Computed values

1. Ba3La4O9 [R-3, rhombohedral]: DD-r2SCANH theoretical Eg^dir 5.297 eV
2. GeSi7 [P-4m2], -1.5% uniaxial strain along [001]: WC theoretical Eg^dir 0.383 eV
3. Sr3WO6 [Fm-3m], at 3 GPa: B3LYP theoretical Eg^dir 4.653 eV
4. Pb3S3SeZn [P3m1, trigonal]: HSE06 hybrid DFT theoretical Eg^dir 2.144 eV